PdIn2 (space group Pm-3m); r2SCAN meta-GGA; volume of the unit cell (Z = 4): 256.3 Å³
tetragonal NbTa2C2Si (space group I4mm); PET-OMat-S (machine-learned potential); volume of the unit cell: 170.1 Å³; number of formula units Z: 2
cubic CuCo4Se8 (space group F-43m); GAM; volume of the unit cell (52 atoms): 1055 Å³
hexagonal ZnRuZr (space group P-62m); optB86b-vdW; volume of the unit cell: 148.9 Å³; number of atoms in the cell: 9